Cu2BeSnTe4 (space group I-4)
functional: DFT-r2SCAN
mean static permittivity: 14.7
mean polar phonon: 24 meV
mean phonon: 20 meV

amorphous Se-Ge-As-Sb (9 at.% Ge, 5 at.% As and 5 at.% Sb, balance Se)
functional: r2SCAN+rVV10
remark: a learned potential made the glass; this method failed its lab check; its conductivities tend to be low
Allen-Feldman thermal conductivity (600 K): 0.134 W/(m K)

Ga2SiTe (space group I-42d)
functional: HSE06+D3
calculated least direct gap: 1.52 eV
density: 4.92 g/cm³
energy above competing phases: 37 meV/atom

CaPtGe2 (space group Immm)
functional: r2SCAN with spin–orbit coupling
remark: The undoped crystal's own electrons and holes change the coefficient by 10 μV/K or more up to 10²¹ per cm³ at 300 K, up to 10²¹ at 600 K and up to 10²¹ at 900 K, and the second set's often at heavier doping and lower temperature too. Those values, of which some even have their sign reversed, hang on the overlap, and on giving electrons and holes the same relaxation time. HSE06 gives these bands no gap
undoped conductivity over relaxation time (c, 300 K): 200 ×10¹⁸ per Ω m s
undoped conductivity over relaxation time (c, 600 K): 190 ×10¹⁸ per Ω m s
undoped conductivity over relaxation time (c, 900 K): 190 ×10¹⁸ per Ω m s

Ag14AuIn (space group Amm2)
functional: DFT-r2SCAN
resistivity times mean free path along worst axis: 12.1 ×10⁻¹⁶ Ω m²

half-Heusler CaAuBi, p-type conduction
functional: HSE06 with spin–orbit coupling
Seebeck coefficient at 900 K (doping 1e+18 per cm³): -77 μV/K
Seebeck coefficient at 900 K (doping 1e+19 per cm³): -76 μV/K
Seebeck coefficient at 900 K (doping 1e+20 per cm³): -69 μV/K
Seebeck coefficient at 900 K (doping 1e+21 per cm³): 33 μV/K

Ba13Sn8Si6As22 (space group I-42m), samarium replacing tin
functional: r2SCAN+rVV10 with HSE06 band edges
remark: 4f levels left out
transition level above valence band (+1/0): 0.85 eV
transition level below conduction band (+1/0): 0.33 eV
transition level above valence band (0/-1): 1.00 eV
transition level below conduction band (0/-1): 0.18 eV

CsNb8O14(001) surface (space group C2/m)
functional: the study of adsorption in HSE06+D4 (starting from r2SCAN's structures)
adsorption energy of CO by HSE06+D4: -0.97 eV

La2Pd3ZnSb4 (space group P-4m2)
functional: DFT-r2SCAN
interband ε2 (3 eV): 13
interband ε2 (5 eV): 8.9

BaAgAu2Si (space group P4/mmm)
functional: DFT-r2SCAN
interband ε2 (3 eV): 8.7
interband ε2 (5 eV): 4.8

C49 titanium digermanide
functional: DFT-r2SCAN
states at the Fermi level per eV per atom of its element (Ti 3d): 0.59
states at the Fermi level per eV per atom of its element (Ge 4s): 0.011
states at the Fermi level per eV per atom of its element (Ge 4p): 0.076

RbLi2BiCl6 (space group R-3)
functional: DFT (LDA)
remark: doubtful: it includes the strain energy of another functional's geometry
formation energy: -1.7 eV per atom

La3Pd4Zn2 (space group C2/m)
functional: DFT-r2SCAN
elastic constant (C11): 84.4 GPa
elastic constant (C12): 81.0 GPa
elastic constant (C13): 64.7 GPa
elastic constant (C22): 123 GPa
elastic constant (C23): 75.3 GPa
elastic constant (C33): 90.1 GPa

Nb3Au (space group Pm-3n), (110) surface, ending in half a plane of Au over Nb
functional: DFT-r2SCAN
tensile surface stress averaged over directions: 2.0 N/m

P63mc MoN(11-20) on Fd-3m Mg2GeO4(111)
functional: r2SCAN+rVV10
remark: this method failed a lab check: work of separation
work of separation: 2.32 J/m²

CaAu2In (space group Fm-3m)
functional: DFT-r2SCAN
volume: 21 Å³ per atom

CaMg2 (space group I4/mmm)
functional: DFT-r2SCAN
formation energy: -0.1 eV per atom
experiment: CaMg2 (Laves phase, P63/mmc): formation enthalpy = -40.2 kJ/mol (298 K, Sn solution calorimetry)

Pd2Si (palladium silicide) (space group Pnma)
functional: DFT-r2SCAN
interband ε2 (0.5 eV): 28
interband ε2 (0.75 eV): 20
interband ε2 (1 eV): 20
interband ε2 (1.25 eV): 23
interband ε2 (1.5 eV): 23
interband ε2 (2 eV): 23

BaMn(CO3)F2 (space group P63/m)
functional: r2SCAN+U
largest spin moment within a sphere: 4.15 μB

C18H15ClN2 (space group P-1)
functional: r2SCAN with spin–orbit coupling
valence spin splitting: 0.00 meV
valence spin splitting coefficient α: 0.00 eV Å
conduction spin splitting: 0.00 meV
conduction spin splitting coefficient α: 0.00 eV Å

ordered Cs1.5K0.5MnCl4 (space group P-3m1)
functional: r2SCAN+U+rVV10
hole mass (in the ab plane): 5.5 m_e

Ba2CaSb2 (space group P-3m1)
functional: DFT (LDA)
lowest optical phonon at the zone centre (negative if imaginary): 57.44 cm⁻¹

hR3-calcium disilicide(10-11) surface, Si-terminated, with Ca beneath
functional: DFT-r2SCAN
surface energy: 1.0 J/m²

CaZrO3 (space group R-3c), (10-11) surface, ending in half a plane of CaO over O
functional: DFT-r2SCAN
outer atoms move out from slab middle (Ca): -0.12 Å
outer atoms move out from slab middle (O): -0.39 Å